DFT results

Y₆PtSe₃S₂ (space group C2/m)
functional: r2SCAN
volume of the unit cell: 559.9 Å³
number of formula units Z: 2

MgC (space group P-3m1)
functional: r²SCAN+rVV10
unit cell volume: 1243 Å³
number of atoms in the cell: 80
volume per atom: 15.54 Å³

vanadium hafnium tantalum carbide (VHfTaC₃) (space group P-3m1)
functional: PET-OMAD-S (machine-learned potential)
volume of the unit cell (12 atoms): 127.0 Å³

Sr₁₅SnGe₁₆O₄₈ (space group I4mm)
functional: r²SCANh
conventional cell volume: 1744 Å³
number of atoms in the cell: 160
volume per atom: 10.90 Å³

CuMo3Te3I (space group P-1)
functional: r²SCAN+D4
volume of the conventional unit cell (16 atoms): 388.8 Å³
volume per atom: 24.30 Å³

lacunar spinel GaV₄S₈ (space group F-43m)
functional: HSEsol
cell volume V: 914.7 Å³
number of formula units Z: 4
volume per atom: 17.59 Å³

SrBiCuS2Se (space group Cmcm)
functional: PBEsol
unit cell volume: 558.0 Å³
number of atoms in the cell: 24

Hf-Zr-Ru compound Hf₃ZrRu₄ (space group C2/m)
functional: MACE-MPA-0 (machine-learned potential)
unit cell volume: 550.6 Å³
number of formula units Z: 4
volume per atom: 17.21 Å³

palladium telluride (PdTe₂) (space group Pa-3)
functional: r2SCAN
unit cell volume (Z = 4): 296.6 Å³

LuZr2Te2 (space group I4mm)
functional: PBE
unit-cell volume: 283.8 Å³
number of atoms in the cell: 10

bismuth rhodium chloride (BiRhCl₆) (space group C2)
functional: r²SCAN+D3(BJ)
unit-cell volume: 426.4 Å³
number of atoms in the cell: 16
volume per atom: 26.65 Å³

Cu-Sn-Bi compound Cu₂SnBi (space group P-6m2)
functional: PBEsol
volume of the conventional unit cell (4 atoms): 78.70 Å³